DFT results

When Y3SnS2 (space group P-3m1) is calculated with r2SCAN meta-GGA, the band centre from the Fermi level (filled shells, S 3p) is -5.39 eV.